| crystal | space group | system | theory | remark | defect formation enthalpy with the Fermi energy at midgap [eV] |
|---|---|---|---|---|---|
| ordered GeTe$_{0.5}$Se$_{0.5}$ | R3m, #160 | selenium self-interstitial, growth conditions most conducive to defect formation | r2SCAN+rVV10 with HSE06 band edges | further charges may be stable | 0.62 |
| CuIn2PS2 | I-4m2 | In on Cu's site, in the growth that favours it most | r2SCAN with HSE06 band edges | further charges may be stable | 0.16 |
| Sm2Ti2O5S2 | I4/mmm | O on S's site, in the growth that favours it most | r2SCAN with HSE06 band edges | - | 0.73 |
| Bi$_4$Cu$_4$S$_9$ | Pnma, #62 | copper vacancy, Wyckoff 4c, x = 0.31, y = 0.25, z = 0.66, in the chemical potential limit that most favors the defect | r2SCAN with HSE06 band edges | further charges may be stable | 0.10 |
| La3SbS6 | Cmc21 | Te on Sb's site, in the growth that favours it most | r2SCAN+rVV10 with HSE06 band edges | - | 0.55 |
| K$_3$VO$_3$S | P2$_1$/m, #11 | oxygen self-interstitial, growth conditions most conducive to defect formation | r2SCAN with HSE06 band edges | - | 1.77 |
| BaSbO(BO$_3$) | Pnma, #62 | antisite antimony on the barium sublattice, growth conditions most conducive to defect formation | r2SCAN with HSE06 band edges | - | 0.77 |
| SrAu$_2$O$_4$ | I4$_1$/a, #88 | substitutional lanthanum on the strontium site, chemical potentials set by the host's decomposition products | r2SCAN with HSE06 band edges | further charges may be stable | 0.28 |
| Ca2Ge | Fm-3m | Ga on Ge's site, in the growth that favours it most | r2SCAN with HSE06 band edges | - | 0.57 |
| KCuZrSe3 | Cmcm | N on Se's site, site 8f at 0 0.38 0.55, in the growth that favours it most | r2SCAN with HSE06 band edges | - | 0.97 |
| copper(I) tetrabromoaluminate | P$\bar{4}$2c, #112 | substitutional thulium on the copper site, chemical potentials set by the host's decomposition products | r2SCAN+rVV10 with HSE06 band edges | - | 4.86 |
| Ba2Si5N8 | Pmn21 | O on N's site, site 2a at 0 0.8 0.84, in the growth that favours it most | r2SCAN with HSE06 band edges | - | 0.31 |
| ordered Mg$_{0.5}$Hg$_{0.25}$Zn$_{0.25}$Se | I$\bar{4}$2m, #121 | antisite zinc on the mercury sublattice, growth conditions most conducive to defect formation | r2SCAN+rVV10 with HSE06 band edges | - | 0.07 |
| BiMg2O2(PO4) | Pnma | interstitial H, in the growth that favours it most | r2SCAN with HSE06 band edges | - | 0.93 |
| SrCu$_2$GeSe$_4$ | Ama2, #40 | interstitial hydrogen, growth conditions most conducive to defect formation | r2SCAN with HSE06 band edges | - | 1.88 |
| Cu$_2$SiSe$_3$ | Cc, #9 | selenium vacancy, Wyckoff site 4a, (x, y, z) = (0.38, 0.42, 0.12), atomic chemical potentials minimizing the defect formation energy | r2SCAN with HSE06 band edges | further charges may be stable | 1.56 |
| SrCuScSe2S | Cmcm | interstitial H, in the growth that favours it most | r2SCAN with HSE06 band edges | - | 2.06 |
| PbFCl-type neodymium oxychloride | - | oxygen vacancy, growth conditions most conducive to defect formation | r2SCAN with HSE06 band edges | further charges may be stable | -1.29 |
| YZn$_3$N$_3$ | P6$_3$/mmc, #194 | substitutional lithium on the zinc site, Wyckoff position 4f (1/3, 2/3, 0.63), in equilibrium with the host's decomposition products | r2SCAN with HSE06 band edges | - | 0.31 |
| strontium metasilicate | P$\bar{1}$, #2 | oxygen self-interstitial, growth conditions most conducive to defect formation | r2SCAN with HSE06 band edges | - | 2.16 |
| chalcopyrite silver gallium selenide | I$\bar{4}$2d, #122 | selenium self-interstitial, growth conditions most conducive to defect formation | r2SCAN+rVV10 with HSE06 band edges | - | 1.57 |
| Cu$_2$MoO$_4$ | Fddd, #70 | copper vacancy, growth conditions most conducive to defect formation | r2SCAN with HSE06 band edges | further charges may be stable | 0.02 |
| stannite-type Cu$_2$ZnSiTe$_4$ | - | substitutional phosphorus on the silicon site, growth conditions most conducive to defect formation | r2SCAN+rVV10 with HSE06 band edges | - | 1.77 |
| beta-SbO2 | C2/c | S on O's site, site 8f at 0.19 0.45 0.68, in the growth that favours it most | r2SCAN with HSE06 band edges | - | 1.82 |
| Na2Ca3B5O8(SO4)2(OH)2Cl | C2/c | La on Ca's site, site 8f at 0.09 0.26 0.6, in the growth that favours it most | r2SCAN with HSE06 band edges | - | 1.22 |
| 1T-SnSe2 | P-3m1 | Al on Sn's site, in the growth that favours it most | r2SCAN+rVV10 with HSE06 band edges | - | 0.63 |
| orthorhombic calcium titanate | Pnma, #62 | interstitial hydrogen, growth conditions most conducive to defect formation | r2SCAN with HSE06 band edges | By its imaginary polar vibration the perfect crystal would distort at 0 K, and these numbers are for the undistorted form | 0.19 |
| molybdenum sulfide selenide | P$\bar{6}$m2, #187 | selenium vacancy, growth conditions most conducive to defect formation | r2SCAN+rVV10 with HSE06 band edges | - | 1.59 |
| ordered Mg$_{0.5}$Cd$_{0.5}$Te | P3m1, #156 | antisite cadmium on the magnesium sublattice, growth conditions most conducive to defect formation | r2SCAN+rVV10 with HSE06 band edges | - | 0.01 |
| ZnRhF$_5$ | C2/c, #15 | substitutional oxygen on the fluorine site, 4e (0, 0.12, 0.25), under optimal growth conditions for forming this defect | r2SCAN with HSE06 band edges | further charges may be stable | -0.08 |
| BaPdTe | I4$_1$md, #109 | palladium vacancy, growth conditions most conducive to defect formation | r2SCAN+rVV10 with HSE06 band edges | further charges may be stable | 0.01 |
| Mg$_6$Se$_5$S | C2/m, #12 | substitutional bromine on the selenium site, 4g site at (0, 0.33, 0), under growth conditions most favorable to the defect | r2SCAN with HSE06 band edges | further charges may be stable | -0.59 |